When AlGaP₂ in R3m, No. 160 is calculated with PET-OMat-S+D3(BJ) (machine-learned potential), the volume of the conventional unit cell (hexagonal axes) is 242.6 Å³ and the number of formula units Z is 3.
We ran rev-vdW-DF2 on HfSb in P2₁3, No. 198 and found that its volume of the conventional unit cell is 175.9 Å³ and its number of formula units Z is 4.
When Ga₅Ir₂Ba in Immm, No. 71 is calculated with DFT (PBEsol), the volume of the conventional unit cell (16 atoms) is 311.1 Å³.
We ran DFT (PBEsol) on Sn₂Zr₄CN in P3̄m1, No. 164 and found that its volume of the conventional unit cell is 137.8 Å³ and its number of atoms in the cell is 8.
We ran DFT (r2SCAN) on Au₄Fr₄Se₃S in Imm2, No. 44 and found that its volume of the conventional unit cell is 910.9 Å³, its number of formula units Z is 2 and its volume per atom is 37.95 Å³.
When Ta₂MgS₄ in Pnnm, No. 58 is calculated with PET-OMat-S (machine-learned potential), the volume of the conventional unit cell (14 atoms) is 253.7 Å³ and the volume per atom is 18.12 Å³.
We ran PET-OMAD-S (machine-learned potential) on body-centered cubic elemental rubidium and found that its volume of the conventional unit cell (2 atoms) is 169.0 Å³.
When AgPtSc₂ in P4/mmm, No. 123 is calculated with DFT (r2SCAN), the volume of the conventional unit cell is 74.91 Å³ and the number of formula units Z is 1.
We ran BLYP on ordered Hg₀.₂₅Zn₀.₇₅Se in P4̄m2, No. 115 and found that its volume of the conventional unit cell (8 atoms) is 208.1 Å³.
When AlPtNiTi in F4̄3m, No. 216 is calculated with PET-OMat-S (machine-learned potential), the volume of the conventional unit cell (Z = 4) is 226.6 Å³.
When Cu₃Pd₅ in P4/mmm, No. 123 is calculated with hybrid DFT (HSE06), the volume of the conventional unit cell (Z = 1) is 111.1 Å³.
When Hg₂PbS₂Se in C2, No. 5 is calculated with rev-vdW-DF2, the volume of the conventional unit cell is 312.3 Å³, the number of atoms in the cell is 12 and the volume per atom is 26.03 Å³.
When ordered Zr₀.₇₅Ti₀.₂₅S₂ in Amm2, No. 38 is calculated with DFT (PBE), the volume of the conventional unit cell is 483.7 Å³ and the number of atoms in the cell is 24.
When ZnV2O4 in Fd-3m is calculated with DFT (r2SCAN), the volume of the conventional unit cell (Z = 8) is 583.5 Å³ and the volume per atom is 10.42 Å³.
We ran OFR2 on LaLuO₃ (lanthanum lutetium oxide) in R3̄, No. 148 and found that its volume of the conventional unit cell (hexagonal axes, 30 atoms) is 456.1 Å³ and its volume per atom is 15.20 Å³.
We ran DFT (r2SCAN) on W4Ge3 in P21/m and found that its volume of the conventional unit cell (70 atoms) is 1315 Å³ and its volume per atom is 18.78 Å³.
We ran vdW-DF2 on ordered Ba₀.₈Ca₀.₂Te in I4/mmm, No. 139 and found that its volume of the conventional unit cell is 893.4 Å³ and its number of atoms in the cell is 20.
When CeCsSiSe₄ in P2₁2₁2₁, No. 19 is calculated with r²SCAN+rVV10, the volume of the conventional unit cell is 865.8 Å³ and the number of atoms in the cell is 28.
We ran DFT (PBEsol) on Al₂Cu₁₂MgLi in Imm2, No. 44 and found that its volume of the conventional unit cell is 386.2 Å³ and its number of atoms in the cell is 32.
We ran r²SCAN+U on AlCoCl₅ in C2/c, No. 15 and found that its volume of the conventional unit cell is 713.2 Å³ and its number of formula units Z is 4.
We ran DFT (r2SCAN) on GaZr₃C in Pm3̄m, No. 221 and found that its volume of the conventional unit cell (Z = 1) is 91.02 Å³.
When Pt₃Te₂ in R32, No. 155 is calculated with PET-MAD-S 1.6 (machine-learned potential), the volume of the conventional unit cell (hexagonal axes) is 318.6 Å³ and the number of formula units Z is 3.
When GeC (germanium carbide) in P6₃/mmc, No. 194 is calculated with DFT (LDA), the volume of the conventional unit cell is 62.03 Å³ and the number of formula units Z is 2.
When RhVO₄ (rhodium orthovanadate) in Cmmm, No. 65 is calculated with DFT (r2SCAN), the volume of the conventional unit cell is 120.2 Å³ and the number of atoms in the cell is 12.